Computed values

## KCuAuBr6 (P1)
r²SCAN+rVV10 shifted to the HSE06 gap results
refractive index at 589 nm in a direction 42° from the a axis: 1.70
refractive index at 589 nm in a direction 49° from the a axis: 2.95
principal refractive index at 589 nm (axis inclined 42° to c): 3.54

## ScTaSn (P4/nmm)
r2SCAN results
Sn 5p orbital occupancy per atom: 3.2
centre of gravity of the occupied Sn 5p states with respect to the Fermi energy: -2.85 eV

## SrCd2Sn2 (I4/mmm)
r2SCAN results
volume: 28.5 Å^3/atom

## Hg3SnTe3S (Cm)
r2SCAN results
mass density: 8.281 g/cm^3
mean nearest-neighbour (NN) spacing: 2.793 angstrom
unit-cell edge length a: 28.89 angstrom
unit cell dimension b: 4.239 angstrom
cell length c: 7.454 angstrom
conventional unit cell angle β: 93.89 deg

## YAlCO (P63mc)
r2SCAN results
ion-clamped dielectric constant: 6.73
ionic dielectric constant ε_ion: 10.7
RI: 2.59
optical birefringence: 0.344
normal-incidence reflectivity from ε∞: 0.197
electronic polarizability volume: 8.39 Å³ per formula unit

## Ti2CuAl3 (P63/mmc)
EAM (force field) results
remark: doubtful: it relaxed to a cell whose proportions differ from the given one's by over 8%
volume: 16.1 Å^3/atom

## CuYIn (P63/mmc)
PBEsol results
volume: 20.8 Å^3/atom

## (110) YTi2Co3 surface (P4/mmm), 4.2 Å film
BEEF-vdW results
remark: doubtful: it includes the strain energy of another functional's geometry
surface energy: 1.50 J m-2

## Ti3RhGe2 (Immm)
r2SCAN results
imaginary part of the interband dielectric function at 0.5 eV: 53
imaginary part of the interband dielectric function at 0.75 eV: 40
imaginary part of the interband dielectric function at 1 eV: 32
imaginary part of the interband dielectric function at 1.25 eV: 28
imaginary part of the interband dielectric function at 1.5 eV: 26
imaginary part of the interband dielectric function at 2 eV: 21

## zinc fluosilicate (ZnSiF6) (R-3), at 600 K
r2SCAN results
phonon frequency at which cumulative κ_lat reaches 50% of the total: 62 cm-1
phonon frequency at which cumulative κ_lat reaches 90% of the total: 402 cm-1

## NbMo2O8 (P-3m1), on the lattice of CrMo2O8
r²SCAN+rVV10 results
mean nearest-neighbour (NN) spacing: 1.776 angstrom
avg. NN distance at the Nb site (6 neighbors): 1.954 angstrom

## hexagonal BeO(11-20) with a half-Heusler NdPdBi(110) overlayer
r²SCAN+rVV10 results
work of separation W_sep: 0.636 J m-2
shortest interfacial contact distance: 2.66 angstrom
interfacial dipole energy: 0.339 eV

## Hf2ZrZn3 (P4/mmm)
r2SCAN results
partial DOS of Hf 5d states at EF per eV and Hf atom: 0.30
partial DOS of Zr 4d states at EF per eV and Zr atom: 0.29
partial DOS of Zn 3d states at EF per eV and Zn atom: 0.005

## Li4Ca(BO3)2 (Pnnm)
r2SCAN results
44 component of the elastic stiffness tensor in Voigt notation: 28.1 GPa
55 component of the elastic stiffness tensor in Voigt notation: 33.5 GPa
66 component of the elastic stiffness tensor in Voigt notation: 65.0 GPa

## MgBe2Te3 (Cc), Mg vacancy
r²SCAN+rVV10 with HSE06 band edges results
remark: further charges may be stable
(−1/−2) CTL above the VBM: 1.28 eV
(−1/−2) CTL below the CBM: 1.48 eV

## CrFe3Ir12 (P4/mmm)
r2SCAN results
magnetisation μ0M: 0.13 T
spin polarization at the Fermi level: -4 %

## SiP (P-3), no spin
r²SCAN+rVV10 results
mass density: 2.34 g/cm^3
energy of cohesion: 4.29 eV/atom
measured: SiP (Cmc21): density = 2.4 g/cm³ (powder)

## Rb7Au5O2 (Immm)
r²SCANh results
remark: doubtful: a label or description may not fit the structure that was computed
computed max. energy gap near EF: 0.580 eV
computed occupied-unoccupied gap: 0.580 eV

## Dy7C2OI12 (P-1)
r²SCAN+rVV10 results
average partial charge on dysprosium by Bader partitioning: 1.79 e
average partial charge on carbon by Bader partitioning: -1.51 e
average partial charge on oxygen by Bader partitioning: -1.41 e
average partial charge on iodine by Bader partitioning: -0.67 e

## molybdenum oxide dibromide (MoOBr2) (C2/m)
rev-vdW-DF2 results
electronic DOS in a window of about ±0.2 eV centered on the Fermi energy: 0.406 states/eV per atom

## La7Ti8Sb8AsO48 (P3)
HSE06 results
net magnetization: 0.00 μB per atom

## ordered In0.5Ga0.5AsO4 (C2)
mTASK results
remark: doubtful
directionally averaged hole effective mass (harmonic mean): 4.425 m0

## Hg3ZnSTeSe2 (Amm2)
PBEsol results
remark: without LO-TO splitting
highest Γ-point phonon frequency: 230 cm-1

## YPd2Zn9 (I41/amd)
r2SCAN results
unscreened Drude ħω_p: 3.64 eV
minimum Drude plasma frequency over polarization directions: 3.41 eV
lowest volume plasmon energy Ep: 12.45 eV
quasi-static Q_LSPR (−ε1/ε2) at 633 nm: 0.48
fraction of incident sunlight absorbed by an opaque specimen: 32 %
VLT (10 nm film): 26 %